BiAlO$_3$ (R3m) / r2SCAN / dominant Raman mode frequency: 127 cm^-1 / percentage contribution of the strongest mode to the total integrated Raman intensity: 66 / scattering efficiency of the strongest Raman line: 1300 ×10⁻⁹ per cm per sr / spectrally integrated Raman efficiency (all bands): 2000 ×10⁻⁹ per cm per sr / average electronic dielectric constant: 5.31
aragonite-type BaCO$_3$ / r2SCAN / dominant Raman mode frequency: 136 cm^-1 / percentage contribution of the strongest mode to the total integrated Raman intensity: 29 / scattering efficiency of the strongest Raman line: 73 ×10⁻⁹ per cm per sr / spectrally integrated Raman efficiency (all bands): 250 ×10⁻⁹ per cm per sr / average electronic dielectric constant: 2.69
SrB$_4$O$_7$ (Pmn2$_1$) / r2SCAN / dominant Raman mode frequency: 633 cm^-1 / percentage contribution of the strongest mode to the total integrated Raman intensity: 16 / scattering efficiency of the strongest Raman line: 5.9 ×10⁻⁹ per cm per sr / spectrally integrated Raman efficiency (all bands): 37 ×10⁻⁹ per cm per sr / average electronic dielectric constant: 3.03
Ba2ZnSe2F2 (P-4m2) / r2SCAN / dominant Raman mode frequency: 210 cm^-1 / percentage contribution of the strongest mode to the total integrated Raman intensity: 29 / scattering efficiency of the strongest Raman line: 81 ×10⁻⁹ per cm per sr / spectrally integrated Raman efficiency (all bands): 280 ×10⁻⁹ per cm per sr / average electronic dielectric constant: 4.57
In$_2$Se$_5$ (Cc) / r2SCAN+rVV10 and r2SCAN / dominant Raman mode frequency: 229 cm^-1 / percentage contribution of the strongest mode to the total integrated Raman intensity: 17 / scattering efficiency of the strongest Raman line: 5400 ×10⁻⁹ per cm per sr / spectrally integrated Raman efficiency (all bands): 32000 ×10⁻⁹ per cm per sr / average electronic dielectric constant: 7.71
Sr3CaHf4O12 (Pm) / r2SCAN / dominant Raman mode frequency: 424 cm^-1 / percentage contribution of the strongest mode to the total integrated Raman intensity: 14 / scattering efficiency of the strongest Raman line: 18 ×10⁻⁹ per cm per sr / spectrally integrated Raman efficiency (all bands): 130 ×10⁻⁹ per cm per sr / average electronic dielectric constant: 4.08
SrBiO2Br (Cmcm) / r2SCAN / dominant Raman mode frequency: 540 cm^-1 / percentage contribution of the strongest mode to the total integrated Raman intensity: 25 / scattering efficiency of the strongest Raman line: 210 ×10⁻⁹ per cm per sr / spectrally integrated Raman efficiency (all bands): 850 ×10⁻⁹ per cm per sr / average electronic dielectric constant: 4.09
CaBi$_2$HfO$_6$ (R3) / r2SCAN / dominant Raman mode frequency: 72 cm^-1 / percentage contribution of the strongest mode to the total integrated Raman intensity: 31 / scattering efficiency of the strongest Raman line: 1000 ×10⁻⁹ per cm per sr / spectrally integrated Raman efficiency (all bands): 3200 ×10⁻⁹ per cm per sr / average electronic dielectric constant: 5.02